Computed values

crystal, symmetry, method, ħΩ_p [eV], rms Fermi velocity √⟨v_F²⟩ [×10⁶ m/s], ω_log [meV], ħω̄_2 [meV], λ⟨(ħω)²⟩ [meV²], median phonon energy weighted by α²F(ω)/ω [meV]
Cu1 V3, "Cmmm, no. 65", r2SCAN, 5.3, 0.39, 22, 25, 400, 25